DFT results

Task: estimate the PET-MAD-S 1.6 (machine-learned potential) result for copper indium tin phosphide (CuInSn2P4) [#82].
Answer: volume of the conventional unit cell 375.1 Å³ and number of formula units Z 2